DFT results

Ti5TaC6 [C2/m] was studied in r²SCAN, where its shear modulus equals 209 GPa, its Young's modulus equals 501 GPa, its Poisson ratio equals 0.20, its density equals 6.61 g/cm³, its hydrostatic bulk modulus equals 276 GPa and its universal anisotropy index equals 0.00.
Within r²SCAN, Ca2BiTaO6 [Cmc21] is found to have a shear modulus of 27.4 GPa, a Young's modulus of 71.5 GPa, a Poisson ratio of 0.30, a density of 6.09 g/cm³, a hydrostatic bulk modulus of 55.3 GPa and a universal anisotropy index of 2.3.